First-principles data

Compound; Space group; Functional; Result
VRhPtZn; P4mm; r2SCAN; "main component Vzz of the EFG tensor at Zn -0.98 ×10²¹ V/m²; η of the EFG at Zn 0.00; magnitude of the Zn quadrupole coupling constant 2.88 MHz; highest ν_NQR(Zn) 0.864 MHz"
TlHPO3; P2_1/c; r2SCAN; "main component Vzz of the EFG tensor at P 3.75 ×10²¹ V/m²; η of the EFG at P 0.27"
LaMn4O(BO3)3; Cm; r²SCAN+U; "main component Vzz of the EFG tensor at La 17.8 ×10²¹ V/m²; η of the EFG at La 0.70; magnitude of the La quadrupole coupling constant 88.7 MHz; highest ν_NQR(La) 18.0 MHz"
Ba7SrTi8O24; I4mm; r2SCAN; "main component Vzz of the EFG tensor at Sr 0.35 ×10²¹ V/m²; η of the EFG at Sr 0.00; magnitude of the Sr quadrupole coupling constant 2.60 MHz; highest ν_NQR(Sr) 0.433 MHz"